{"compound": "Rh2In3", "system": "(0001) film, about 11 Å thick, with Cd for the outermost In", "method": "WC", "workfunction [eV]": 4.0}
{"compound": "Lu₂O₇Ta₂", "space_group": "Fd3̄m", "system": "(1 1 1) surface plane, outermost layer 3 O, subsurface O", "method": "DFT-r2SCAN", "workfunction [eV]": 3.4}
{"compound": "AlPtTm", "space_group": "Pnma", "system": "(1 0 0) surface plane, outermost layer Tm, subsurface Al", "method": "DFT-r2SCAN", "workfunction [eV]": 2.9}
{"compound": "Co₅Ga₂Sm₂", "space_group": "R3̄m", "system": "(011̄2) surface plane, outermost layer Ga, subsurface 2 Co", "method": "DFT-r2SCAN", "workfunction [eV]": 3.9}
{"compound": "Ge₂IrLa", "space_group": "Cmcm", "system": "(0 0 1) surface plane, outermost layer Ge2IrLa, subsurface Ge2IrLa", "method": "DFT-r2SCAN", "workfunction [eV]": 3.9}
{"compound": "BaPt₂", "space_group": "Fd3̄m", "system": "(1 0 0) surface plane, outermost layer a half layer of Pt, subsurface Ba", "method": "DFT-r2SCAN", "workfunction [eV]": 2.8}
{"compound": "CrMgPd₆", "space_group": "P4/mmm", "system": "(0 0 1) surface plane, outermost layer 2 Pd, subsurface CrPd", "method": "DFT-r2SCAN", "workfunction [eV]": 4.9}
{"compound": "Ce3Ga4Cl", "space_group": "I4/mcm", "system": "(110) surface, ending in Ce over 2 Ga", "method": "DFT-r2SCAN", "workfunction [eV]": 2.8}
{"compound": "Zr3Co2Cu", "space_group": "P4/mmm", "system": "(110) surface, 9.0 Å film", "method": "optPBE-vdW", "workfunction [eV]": 3.9}
{"compound": "famatinite-type Cu₃SbSe₄", "system": "(1 1 0) surface plane, outermost layer Se, subsurface 2 Cu", "method": "DFT-r2SCAN", "workfunction [eV]": 5.4}
{"compound": "CdRh₄Tm₃", "space_group": "R3̄m", "system": "(011̄8) surface plane", "method": "DFT-r2SCAN", "workfunction [eV]": 3.8}
{"compound": "Al₂Np", "space_group": "Fd3̄m", "system": "(1 1 1) surface plane, outermost layer 3 Al, subsurface Np", "method": "DFT-r2SCAN", "workfunction [eV]": 4.4}
{"compound": "GdOSn", "space_group": "P4/nmm", "system": "(1 0 0) surface plane, outermost layer a half layer of GdOSn, subsurface GdOSn", "method": "DFT-r2SCAN", "workfunction [eV]": 3.3}
{"compound": "ordered LaIn₀.₅Ga₀.₅", "space_group": "P4/mmm", "system": "(0 0 1) surface plane, outermost layer La, subsurface Ga", "method": "DFT-r2SCAN", "workfunction [eV]": 3.2}
{"compound": "Mg2Rh3Ge2", "space_group": "R-3m", "system": "(10-11) surface, 10.9 Å film", "method": "DFT-PBEsol", "workfunction [eV]": 4.2}
{"compound": "CoPd₅", "space_group": "Cmmm", "system": "(0 1 0) surface plane, outermost layer 2 Pd, subsurface CoPd", "method": "DFT-r2SCAN", "workfunction [eV]": 4.9}
{"compound": "rocksalt BiLa", "system": "(1 0 0) surface plane", "method": "DFT-r2SCAN", "workfunction [eV]": 3.8}
{"compound": "CCd₂Th₃", "space_group": "P4₁32", "system": "(2 1 0) surface plane", "method": "DFT-r2SCAN", "workfunction [eV]": 3.0}
{"compound": "Au₃Ge₄InSr₂", "space_group": "P4̄m2", "system": "(0 0 1) surface plane, outermost layer Sr, subsurface Au", "method": "DFT-r2SCAN", "workfunction [eV]": 2.2}
{"compound": "Ge₂S₃Se₅Sn₂", "system": "In_Ge (next to 2 S and 4 Se) in a sheet, 1 in every 4 substituted", "method": "DFT-r2SCAN", "remark": "doubtful", "workfunction [eV]": 6.4}
{"compound": "A15 Mo3Si", "space_group": "Pm-3n", "system": "(100) surface, ending in Mo2Si over Mo", "method": "DFT-r2SCAN", "workfunction [eV]": 4.6}
{"compound": "NiPSc", "space_group": "Pnma", "system": "(1 0 0) surface plane, outermost layer Sc, subsurface Ni", "method": "DFT-r2SCAN", "workfunction [eV]": 2.6}
{"compound": "V3Cr2", "space_group": "I4/mmm", "system": "(107) surface", "method": "DFT-r2SCAN", "workfunction [eV]": 4.2}
{"compound": "Ni2CuAl4", "space_group": "R-3m", "system": "(11-20) surface, 6.1 Å film", "method": "DFT-PBEsol", "workfunction [eV]": 4.7}